First-principles data

Within PBE+D3, low cristobalite (silica) is found to have a unit-cell volume (12 atoms) of 154.9 Å³.